Li3Y3VS8 (R-3m, No. 166) by r2SCAN -> conduction-band effective mass 11.00 m_0
Mg2SeS (P-4m2), -2% uniaxial strain along [100] by HSE06 -> conduction-band effective mass 0.25 m_0
Ag4RhF7 (F-43m) by r2SCAN -> conduction-band effective mass 0.68 m_0
AgAuGeO2 (C2/c, No. 15), using the AgAuSnO2 cell parameters by WC -> conduction-band effective mass 1.38 m_0
TlMgRhI6 (P312, No. 149) by PBEsol -> conduction-band effective mass 0.71 m_0
Nd2ThPN5 (I4/mcm, No. 140) by r2SCAN -> conduction-band effective mass 0.94 m_0
CuCdCr4O8 (I-4m2, No. 119) by r2SCAN+U -> conduction-band effective mass 22.00 m_0
Ca2Fe2O5 (Ima2, No. 46) by r2SCAN+U -> conduction-band effective mass 15.00 m_0
SnO (Pmn2_1, No. 31) by LDA -> conduction-band effective mass 0.34 m_0
K3CaCd2F9 (P-3m1, No. 164) by r2SCAN -> conduction-band effective mass 0.56 m_0
Tl3Sc2VS6 (C2/m, No. 12) by r2SCAN -> conduction-band effective mass 1.50 m_0
RbCdAlF6 (Imma, No. 74) by r2SCAN -> conduction-band effective mass 0.64 m_0
SnPbMg2Se2Te2 (P3m1, No. 156), -1% (0001) biaxial strain by LDA -> conduction-band effective mass 0.33 m_0
RaSr3F8 (Pm-3m, No. 221) by r2SCAN -> conduction-band effective mass 0.53 m_0
TlScO2 (Ima2) by r2SCAN -> conduction-band effective mass 0.56 m_0
AgAlSTe (P1), P1 order with 58% unlike pairs by r2SCAN -> conduction-band effective mass 0.21 m_0
NH4PbI3 (Pnma, No. 62) by r2SCAN+rVV10 -> conduction-band effective mass 0.51 m_0
InGaCdO4 (R3m, No. 160), using the InGaZnO4 cell parameters by PBEsol -> conduction-band effective mass 0.19 m_0
Au2Al2Se3S (Pm, No. 6) by rVV10 -> conduction-band effective mass 0.40 m_0
Hg2Mg3S4Se (R3m, No. 160) by r2SCAN+D4 -> conduction-band effective mass 0.15 m_0
Na2TbYSe4 (P2/m, No. 10) by r2SCAN+rVV10 -> conduction-band effective mass 0.51 m_0
hexagonal Gd(OH)3 by r2SCAN -> conduction-band effective mass 0.62 m_0
pyrochlore Sm2Tc2O7 by r2SCAN -> conduction-band effective mass 2.80 m_0
Ca2SbF (Pmmn, No. 59) by r2SCAN (remark: doubtful) -> conduction-band effective mass 0.26 m_0
InGeSe (R-3m) by HSE06 with spin-orbit coupling where it matters, over all directions -> conduction-band effective mass 0.09 m_0
DyIBr2 (C2/m, No. 12) by r2SCAN+rVV10 -> conduction-band effective mass 0.84 m_0
Na2Ti3Cl8 (C2/m) by r2SCAN+U -> conduction-band effective mass 4.30 m_0
C10H14O4Pt (P-1, No. 2), 2 GPa by HSE06+D3 -> conduction-band effective mass 2.28 m_0
SrGeF (R-3m) by PBEsol -> conduction-band effective mass 0.08 m_0
LiSr4Mo3O12 (Im-3m, No. 229) by r2SCAN+U -> conduction-band effective mass 0.91 m_0
Cd2Ge2AsP3 (C2, No. 5) by HSE06 with spin-orbit coupling where it matters, over all directions -> conduction-band effective mass 0.10 m_0
C16H6N4O4 (P21) by r2SCAN+rVV10 -> conduction-band effective mass 3.40 m_0